DFT results

[r2SCAN] Al6C3N2 (R-3m), absolute temperature 300 K: cubic forces at classical thermal displacements percent of harmonic = 13, four phonon percent of heat carrying phonons scattering = 3, tunnelling percent of conductivity = 1
[r2SCAN] Sc3ZrRu2 (P4/mmm): permittivity at 633 nm (ε1) = -0.60, permittivity at 633 nm (ε2) = 19
[r2SCAN] SrGa2As2(001) surface (P2/m), Ga-terminated, with As and Sr beneath and, on the other side, Ga-terminated, with As beneath: mean surface energy = 0.53 J/m², mean tensile surface stress averaged over directions = 0.2 N/m
[r²SCAN+rVV10] La5SnBi4 (I4/m): mean Bader basin volume (La) = 25.4 Å³, mean Bader basin volume (Sn) = 46.2 Å³, mean Bader basin volume (Bi) = 46.9 Å³